Formula	Space group	Case	Functional	Remark	Result
Ag2BiO3	Pnn2	-	r²SCAN	-	K/G 8.39; longitudinal acoustic velocity 3.83 km/s; transverse elastic wave velocity v_t 1.23 km/s; Debye sound velocity v_D 1.40 km/s; Debye characteristic temperature 168 K; minimal lattice thermal conductivity (k_min) 0.57 W m-1 K-1
MnFeNi6	P4/mmm	-	r²SCAN	-	second-order elastic constant C11 285 GPa; second-order elastic constant C12 160 GPa; second-order elastic constant C13 159 GPa; second-order elastic constant C33 285 GPa; second-order elastic constant C44 150 GPa; second-order elastic constant C66 150 GPa
Zr4Nb2Au3C3	C2/c	-	r²SCAN	-	Fermi-level DOS including spin-orbit effects 0.56 per eV per atom
MnTi2Se6	C2/m	-	r2SCAN+rVV10	-	ΔH_f -1.08 eV atom⁻¹
Zr3TiNb2Sb2	I4mm	-	PET-OMat-S (machine-learned potential)	-	Voigt–Reuss–Hill shear modulus 46.00 GPa; E_VRH 122.0 GPa; max. Γ phonon freq. (computed cell) 215.1 cm⁻¹; ΔH_mix relative to Ti2NbSb (P4/mmm) and Zr2NbSb (P4/mmm) 20.80 meV/atom; polycrystalline Poisson's ratio ν (Hill average) 0.326; polycrystalline longitudinal sound velocity 4.846 km/s
YRhZnSi2	I-4m2	-	r²SCAN	-	bare intraband plasma frequency ħω_p 4.27 eV; lowest bare plasma energy over all polarisations 4.00 eV; lowest plasmon excitation energy 16.13 eV; absorptance averaged over the solar spectrum in the opaque limit 46 %; daylight transmittance of a 10 nm film 29 %; width of the photon-energy range with hyperbolic dispersion 0.00 eV
RbLa2TlSe4	P-6m2	-	PBEsol	-	ΔH_f -1.58 eV atom⁻¹
Ru2HfSi	Cmcm	-	r²SCAN	-	maximum ρλ over the transport axes 19.2 ×10⁻¹⁶ Ω m²
La0.5Bi0.5GaO3/La0.5Y0.5ScO3 heterojunction grown on SrTiO3(001)	-	-	a dielectric-dependent hybrid + SOC	this method failed a lab check: barrier for electrons	E_c(second layer) - E_c(first layer) 1.608 eV
Ru(0001) [P6_3/mmc]/Sr2NI(0001) [R-3m] junction	-	-	r2SCAN+rVV10	-	shortest nearest-neighbour distance across the interface 2.70 Å; interfacial dipole shift 1.28 eV
MoO3	Pna2_1	O_{i}, at the defect's most favorable μ limit	r2SCAN with HSE06 band edges	further charges may be stable	defect formation energy at mid-gap 2.70 eV
SrYAgTe2Se	Cmcm	-	r2SCAN+rVV10	-	a-axis electron effective mass 0.36 mₑ; effective electron mass in the b direction 0.72 mₑ; conduction-band effective mass along c 1.0 mₑ
BaTh2S5	P2_1/c	-	r2SCAN+rVV10 shifted to the HSE06 gap	-	refractive index at 589 nm for light polarized at 14° to a 2.73; refractive index n_b at 589 nm 2.74; 589 nm refractive index for polarization 14° off the c-axis 2.76
SrMgO2	P3_121	-	r²SCAN	-	ΔH_f -2.85 eV atom⁻¹
Pb5S3SeTe	R3m	-	r²SCAN	doubtful	effective mass of electrons 0.17 mₑ
Ca8Ir2Pd	Cm	-	r²SCAN	-	Fermi-level DOS including spin-orbit effects 0.62 per eV per atom